First-principles data

compound	symmetry	method	mean atomic volume [Å³ per atom]
In3Cd3Y2	Pmmm, orthorhombic	r2SCAN	23.9
CuTlSbBr6	C2, monoclinic	r2SCAN+rVV10	32.8
Zn3BaCs2F12	R-3m, rhombohedral	r2SCAN	16.4
In31GdO48	R-3, rhombohedral	r2SCAN	13.2